Q: What does r²SCAN give for FePd<sub>2</sub>Te<sub>2</sub> (Ibam)?
A: The unit-cell volume is 440.0 Å³ and the number of formula units Z is 4.